{"formula": "tetragonal Ti2Co2Pt2ZnAl", "sg": "P-4m2", "xc": "r2SCAN meta-GGA", "hull distance [meV per atom]": 0.0, "cohesive energy per atom [eV atom⁻¹]": 5.17, "total DOS at the Fermi energy [per eV per atom]": 0.34, "bare Sommerfeld coefficient [mJ/(mol K²)]": 6.48, "mass density [g/cc]": 10.44, "formation enthalpy with spin-orbit coupling [eV atom⁻¹]": -0.761}
{"formula": "tetragonal Sr5In2Ge", "sg": "I4/mcm", "xc": "r2SCAN meta-GGA", "hull distance [meV per atom]": 84, "cohesive energy per atom [eV atom⁻¹]": 2.67, "total DOS at the Fermi energy [per eV per atom]": 0.72, "bare Sommerfeld coefficient [mJ/(mol K²)]": 13.52, "mass density [g/cc]": 4.14}
{"formula": "orthorhombic Y4SiCBi", "sg": "Cmcm", "xc": "r2SCAN meta-GGA", "hull distance [meV per atom]": 41, "cohesive energy per atom [eV atom⁻¹]": 5.17, "total DOS at the Fermi energy [per eV per atom]": 0.55, "bare Sommerfeld coefficient [mJ/(mol K²)]": 9.03, "mass density [g/cc]": 5.71, "formation enthalpy with spin-orbit coupling [eV atom⁻¹]": -0.724}
{"formula": "rhombohedral CaCr6S8", "sg": "R-3", "xc": "r2SCAN meta-GGA", "hull distance [meV per atom]": 58, "cohesive energy per atom [eV atom⁻¹]": 4.21, "total DOS at the Fermi energy [per eV per atom]": 0.09, "bare Sommerfeld coefficient [mJ/(mol K²)]": 3.0, "mass density [g/cc]": 3.68}